Calculated properties

## SrLaAl (I4/mmm)
r2SCAN results
volume of the conventional unit cell: 434.9 Å³
number of atoms in the cell: 12

## SmFeSi (P4/nmm)
r2SCAN results
volume of the conventional unit cell (6 atoms): 114.1 Å³